With GFN1-xTB (tight binding), we obtain for a neutral Se-on-S antisite (site 1 of 3) in TaW3S3Se5 [Pm] (24-atom cell) a DOS within ~0.4 eV of E_F of 0.376 states/eV per atom.
Calculations on H_i^{0} in YCo4Ga8 [I4/mmm] (26-site supercell) with hybrid DFT (HSE06) yield a DOS within ~0.4 eV of E_F of 0.352 states/eV per atom.
With DFT (r2SCAN), we obtain for V_Cr^{0} in CrB2 (chromium diboride) [P63/mmc] (48-site supercell) a DOS within ~0.4 eV of E_F of 0.333 states/eV per atom.
Calculations on Mn [Cmcm] with SCAN+rVV10 yield a DOS within ~0.4 eV of E_F of 1.213 states/eV per atom.